{"formula": "Na₄H₄TeS₃", "sg": "P1, no. 1", "xc": "PBEsol", "energy of formation [eV/atom]": -0.5}
{"formula": "chalcopyrite BeSiAs₂", "xc": "PET-OMat-S (machine-learned potential)", "energy of formation [eV/atom]": -0.2}
{"formula": "Hf₄AgHgN₂", "sg": "P-6m2, no. 187", "case": "1/1 superlattice", "xc": "LDA+SOC", "remark": "doubtful: it includes the strain energy of another functional's geometry", "energy of formation [eV/atom]": -1.2}
{"formula": "NaSnCl₃", "sg": "Cm, no. 8", "xc": "PBEsol", "energy of formation [eV/atom]": -1.3}